Simulation summary

Formula & Space group & Case & Theory & Remark & Result \\
\hline
La$_{2}$WO$_{5}$(O$_{2}$) & P3, #143 & - & r2SCAN+rVV10 & - & heat of formation -2.94 eV per atom \\
PbBi7O8Cl8 & P4mm & - & HSE06+D3 & - & cell volume per atom 18.0 Å^3/atom \\
Sc-Mn-Al compound ScMnAl$_{5}$ & P4/mmm, #123 & - & r2SCAN & - & cell volume per atom 16.9 Å^3/atom \\
Zn/AlGaAs$_{2}$(001) Schottky junction & - & - & r2SCAN with HSE06 band edges & this method failed a lab check: a barrier's change between two contacts on one III–V crystal; this method failed a lab check: a barrier's change between two nitrides or other such compounds on Si or Ge & Schottky barrier Φ$_{n}$ 1.13 eV; Schottky barrier Φ$_{p}$ 0.613 eV \\
film of a-Ga$_{0.7}$Ba$_{0.3}$O$_{1.35}$ on GaN & - & - & r2SCAN & a learned potential made the glass & mass density of the insulator 4.958 g/cm^3; electronic dielectric constant of the gate insulator 3.205 \\
antifluorite Be$_{2}$C & - & nitrogen at the carbon position, in the growth limit that most favours this defect & r2SCAN with HSE06 band edges & - & formation energy in the +1 charge state with the Fermi level at the valence band maximum 0.19 eV; formation energy in the 0 charge state with the Fermi level at the valence band maximum 2.09 eV \\
Ti-Rh-Zn compound Ti$_{2}$Rh$_{9}$Zn & P4/mmm, #123 & - & r2SCAN & - & Ti 3d projected DOS at the Fermi level (states/eV per Ti atom) 0.74; Rh 4d projected DOS at the Fermi level (states/eV per Rh atom) 0.90; Zn 3d projected DOS at the Fermi level (states/eV per Zn atom) 0.032 \\
RhP$_{3}$ (rhodium phosphide) & Im$\bar{3}$, #204 & iron at the rhodium position, 1 of 8 replaced & PET-OMat-S (machine-learned potential) & - & ΔE$_{sub}$ 0.65 eV \\
YMgGaS$_{4}$ (yttrium magnesium gallium sulfide) & Imma, #74 & T/K = 300 & r2SCAN & - & median free path ℓ of the phonons that carry heat 83 nm; v$_{median}$ of heat-carrying phonons 3.0 km s⁻¹; median relaxation time τ of the heat carriers 25 ps \\
Sb$_{2}$SiTe$_{4}$ & R$\bar{3}$m, #166 & - & HSE06 + spin-orbit coupling & - & intrinsic carrier concentration at room temperature 8.6e+16 cm⁻³; intrinsic carrier concentration at 600 K 2.7e+18 cm⁻³; intrinsic carrier concentration at 900 K 1.5e+19 cm⁻³ \\
La-Ni-Cu-Ga compound LaNiCu$_{2}$Ga & Imm2, #44 & - & r2SCAN & - & bulk modulus 98 GPa \\
CaF$_{2}$ (calcium fluoride) & P$\bar{6}$2m, #189 & - & r2SCAN & - & d$_{NN}$(Ca–F) 2.26 angstrom \\
Mn-Ru-Pd-Ga compound MnRuPdGa & F$\bar{4}$3m, #216 & - & r2SCAN & - & d$_{NN}$(Mn–Pd) 2.63 angstrom; d$_{NN}$(Mn–Ru) 2.63 angstrom; d$_{NN}$(Ru–Ga) 2.63 angstrom \\
Ba2Eu2InGa3Al4 & I4mm & - & PBEsol & - & electronic density of states near the Fermi level (within about 0.4 eV) 1.192 states/eV per atom; spin polarization ratio near the Fermi energy 74.30 %; isotropic shear modulus μ (Hill approximation) 23.35 GPa; E$_{Hill}$ 57.41 GPa; stiffness matrix element C11 86.73 GPa; stiffness matrix element C12 2.08 GPa \\
P6/mmm YbSi$_{2}$(10$\bar{1}$1) on top of P$\bar{3}$m1 La$_{2}$O$_{3}$(0001) & - & - & r2SCAN+rVV10 with HSE06 band edges & this method failed a lab check: a barrier's change between two metals on one substrate & Schottky barrier Φ$_{n}$ 1.60 eV; Schottky barrier Φ$_{p}$ 3.68 eV \\
NH$_{4}$AlF$_{4}$ & P4$_{2}$/mbc, #135 & - & r2SCAN and r2SCAN+rVV10 & - & frequency of the highest polar LO mode 3361 cm-1 \\